Computed values

Q: What does SOGGA give for monoclinic Ni10TiTa (#12)?
A: The volume of the conventional unit cell is 266.3 Å³ and the number of atoms in the cell is 24.

Task: estimate the PET-OMat-S (machine-learned potential) result for Hf2Ti2CN (Pm).
Answer: volume of the conventional unit cell (6 atoms) 86.35 Å³

Task: estimate the r²SCAN+D3(BJ) result for VPt2SSe5 (Cm).
Answer: volume of the conventional unit cell (Z = 2) 375.0 Å³ and volume per atom 20.83 Å³

Q: What does r2SCAN meta-GGA give for monoclinic Ra2YB2O6Cl (#11)?
A: The volume of the conventional unit cell (Z = 2) is 402.5 Å³.